Calculated properties

PdZnInGa (Cm) | r2SCAN | R at λ = 450 nm 63 % | R at λ = 550 nm 68 % | R at λ = 633 nm 68 % | R at λ = 650 nm 68 %
Y2PdPt5 (Pbam) | r2SCAN | yttrium 4d occupation number per atom 2.1 | occupied Y 4d band center relative to the Fermi level -3.25 eV | palladium 4d occupation number per atom 9.3 | occupied Pd 4d band center relative to the Fermi level -2.73 eV | platinum 5d occupation number per atom 9.0 | occupied Pt 5d band center relative to the Fermi level -2.95 eV